With SevenNet-l3i5 (machine-learned potential), we obtain for defect chalcopyrite cadmium indium selenide a unit cell volume of 426.5 Å³, a number of formula units Z of 2 and a volume per atom of 30.46 Å³.
With GGA-PBE, we obtain for ZrPtSi2 in Pmn21 a unit cell volume (8 atoms) of 127.4 Å³ and a volume per atom of 15.93 Å³.
Calculations on YNi₄Zn in F-43m with r2SCAN meta-GGA yield a unit cell volume of 321.1 Å³ and a number of atoms in the cell of 24.
Calculations on TaNiAs in P-62m with r2SCAN meta-GGA yield a unit cell volume of 126.7 Å³ and a number of atoms in the cell of 9.
With PET-OMat-S+D3(BJ) (machine-learned potential), we obtain for CaB6 in Pm-3m a unit cell volume (7 atoms) of 69.51 Å³.
With r²SCAN+rVV10, we obtain for AgSn₄Se₆ in Cm a unit cell volume (22 atoms) of 566.9 Å³.
Calculations on In in P63/mmc with GGA-PBEsol yield a unit cell volume (4 atoms) of 101.3 Å³.
Calculations on Ga₃Al₂P₃As₂ in R3m with PET-OMat-S (machine-learned potential) yield a unit cell volume (hexagonal axes, 30 atoms) of 658.6 Å³.
Calculations on Hg₂PbSiAs₄ in I-42m with PET-OMat-S (machine-learned potential) yield a unit cell volume of 451.2 Å³, a number of formula units Z of 2 and a volume per atom of 28.20 Å³.
With r²SCAN+rVV10, we obtain for washing soda (Na₂CO₃·10H₂O) a unit cell volume (144 atoms) of 1215 Å³.
With SevenNet-l3i5+D3(BJ) (machine-learned potential), we obtain for chalcopyrite silver gallium sulfide in I-42d a unit cell volume of 341.1 Å³, a number of formula units Z of 4 and a volume per atom of 21.32 Å³.
With PBE+D3(BJ), we obtain for In2SeS in P63mc a unit cell volume (8 atoms) of 223.4 Å³.
Calculations on InGa₃N₄ in Pm with HSE06 hybrid DFT yield a unit cell volume of 98.62 Å³ and a number of formula units Z of 1.
Calculations on Hf₄TiGeSi₂O₁₆ in P-4m2 with DFT-LDA yield a unit cell volume (Z = 1) of 263.7 Å³.
With r2SCAN meta-GGA, we obtain for LiRh in Pm-3m a unit cell volume (2 atoms) of 24.10 Å³.
With r2SCAN meta-GGA, we obtain for Rb₂Zn₂ZrSeS₄ in Cmcm a unit cell volume of 1033 Å³, a number of atoms in the cell of 40 and a volume per atom of 25.83 Å³.
Calculations on silica in P-1 with r2SCAN meta-GGA yield a unit cell volume (48 atoms) of 905.3 Å³.
With GGA-PBEsol, we obtain for TaVC₂ in P4/mmm a unit cell volume (Z = 1) of 40.09 Å³.
With MACE-MPA-0+D3(BJ) (machine-learned potential), we obtain for cubic perovskite lanthanum gallate a unit cell volume (5 atoms) of 58.76 Å³ and a volume per atom of 11.75 Å³.
Calculations on Sr₂In₆Cd in P-3m1 with HSE06 hybrid DFT yield a unit cell volume of 254.8 Å³, a number of atoms in the cell of 9 and a volume per atom of 28.31 Å³.
With MACE-MPA-0 (machine-learned potential), we obtain for Al3P2As in P-3m1 a unit cell volume of 101.3 Å³, a number of atoms in the cell of 6 and a volume per atom of 16.88 Å³.
Calculations on CdSnHg2Se4 in Pmmm with MACE-MPA-0 (machine-learned potential) yield a unit cell volume (8 atoms) of 200.8 Å³.
Calculations on TaW₃ in P4/mmm with EAM (force field) yield a unit cell volume (4 atoms) of 65.09 Å³ and a volume per atom of 16.27 Å³.
With GGA-PBE, we obtain for V4Co11Si5 in R-3m a unit cell volume (hexagonal axes) of 677.4 Å³ and a number of formula units Z of 3.